DFT results

Slack's formula on r²SCAN's elastic constants gives trigonal CrScTeO₆ in P321, No. 150 a Slack-model lattice thermal conductivity κ_L at 300 K of 7.32 W m-1 K-1.